Simulation summary

| formula | space group | functional | result |
|---|---|---|---|
| Bi4Ir4TeS3 | R3, rhombohedral | HSE | unit-cell volume (hexagonal axes) 734.7 Å³; number of atoms in the cell 36 |
| MgCaCs2Sb2 | P-4m2, tetragonal | r²SCAN | unit-cell volume 240.9 Å³; number of formula units Z 1; volume per atom 40.15 Å³ |
| PaPb2Cs3Te6 | C2/m, monoclinic | r²SCAN+rVV10 | unit-cell volume 986.6 Å³; number of formula units Z 2 |
| Sr2CaO3 | P-3m1 | GGA-PBEsol | unit-cell volume (Z = 1) 94.73 Å³; volume per atom 15.79 Å³ |
| AuAg3TeSe | R3, rhombohedral | LDA | unit-cell volume (hexagonal axes) 401.4 Å³; number of atoms in the cell 18 |
| Cu4SrSb2 | R-3m, rhombohedral | r²SCAN | unit-cell volume (hexagonal axes) 407.6 Å³; number of atoms in the cell 21; volume per atom 19.41 Å³ |
| MoTiSi2 | Pmm2, orthorhombic | r²SCAN | unit-cell volume (4 atoms) 58.05 Å³ |
| GaIn3P2As2 | P3m1, trigonal | GGA-PBE | unit-cell volume 216.7 Å³; number of formula units Z 1; volume per atom 27.09 Å³ |
| delafossite ScAgO2 | R-3m, rhombohedral | r²SCAN+rVV10 | unit-cell volume (hexagonal axes, 12 atoms) 163.7 Å³ |
| AlGa26NbTi8SrO5 | I4mm, tetragonal | r²SCAN | unit-cell volume (84 atoms) 1234 Å³; volume per atom 14.69 Å³ |
| Fe2YSi2 | Fmmm, orthorhombic | PET-OMat-S (machine-learned potential) | unit-cell volume (20 atoms) 297.9 Å³; volume per atom 14.90 Å³ |
| BaCaSe2 | R-3m, rhombohedral | PBEsol+D3(BJ) | unit-cell volume (hexagonal axes) 347.6 Å³; number of formula units Z 3 |